First-principles data

TiN(001) on HfO2(111) (baddeleyite structure) / r2SCAN+rVV10 with HSE06 band edges / n-SBH: 1.00 eV; vs experiment: TiN on HfO2: Schottky barrier for electrons 2.55 eV (film, thick HfO2 on thin SiO2, zero-field extrapolation, internal photoemission)
Mo3Os on 3C-SiC(001) / r2SCAN with HSE06 band edges (remark: this method failed its lab check) / n-SBH: 0.52 eV / p-SBH: 1.71 eV
hexagonal BaAg5(10-10) contact to orthorhombic PdS2(001) / r2SCAN+rVV10 with HSE06 band edges (remark: this method failed a lab check: a barrier's change between two metals on one substrate) / n-SBH: 0.27 eV / p-SBH: 0.63 eV
amorphous BScO3 on GaN / r2SCAN with hybrid band edges (remark: a learned potential made the glass; this method failed a lab check: barrier for electrons) / CBO (BScO3 minus GaN): 3.04 eV
cubic Al(110) contact to cubic K2SnCl6(110) / r2SCAN+rVV10 with HSE06 band edges (remark: this method failed a lab check: a barrier's change between two metals on one substrate) / n-SBH: 0.00883 eV / p-SBH: 3.69 eV
cubic Nb(110) contact to rhombohedral B6P(01-12) / r2SCAN+rVV10 with HSE06 band edges (remark: this method failed a lab check: a barrier's change between two metals on one substrate) / n-SBH: 1.12 eV / p-SBH: 2.08 eV
Pt(111)/HfO2(100) (polar orthorhombic hafnia structure) / r2SCAN+rVV10 with HSE06 band edges / n-SBH: 2.53 eV; vs experiment: Pt on HfO2: Schottky barrier for electrons 3.3 eV (film, from band gap minus valence band offset, XPS)
cubic V3Si(110) contact to trigonal Si3N4(10-10) / r2SCAN+rVV10 with HSE06 band edges (remark: this method failed a lab check: a barrier's change between two metals on one substrate) / n-SBH: 3.62 eV / p-SBH: 2.52 eV
monolayer MoSSe (Se side down) on Mo(110) / r2SCAN+rVV10 with HSE06 band edges (remark: this method failed a lab check: a barrier's change between two contacts, against spectra) / n-SBH: 0.867 eV / p-SBH: 1.08 eV
Cu(001)/Y2O3(110) (bixbyite structure) / r2SCAN+rVV10 with HSE06 band edges / n-SBH: 2.28 eV
amorphous Hf0.9Ti0.1O2 on Ga2AsSb / r2SCAN with hybrid band edges (remark: a learned potential made the glass; this method failed its lab check) / CBO (Hf0.9Ti0.1O2 minus Ga2AsSb): 2.221 eV / VBO (barrier for holes from Ga2AsSb into Hf0.9Ti0.1O2): 3.198 eV
hexagonal SrAg5(0001) contact to trigonal AlAsO4(0001) / r2SCAN+rVV10 with HSE06 band edges (remark: this method failed a lab check: a barrier's change between two metals on one substrate) / n-SBH: 0.645 eV / p-SBH: 5.59 eV